Simulation summary

AuPuBr6 (C2/m) was studied in r2SCAN+rVV10 shifted to the HSE06 gap, where its calculated absorption onset energy minus bandgap equals 0.18 eV, its optical absorption coefficient for vertical transitions at a wavelength of 589 nm equals 3.3 per μm and its η_max of an ideal 0.5 μm thick solar cell (direct transitions only) equals 25.8 %. Within r2SCAN+rVV10 shifted to the HSE06 gap, Ga2MnTe3S (P1) is found to have a calculated absorption onset energy minus bandgap of 0.34 eV, a direct optical absorption onset E_onset at 10 μm⁻¹ of 2.65 eV, an optical absorption coefficient for vertical transitions at a wavelength of 589 nm of 0.00 per μm and a η_max of an ideal 0.5 μm thick solar cell (direct transitions only) of 12.0 %.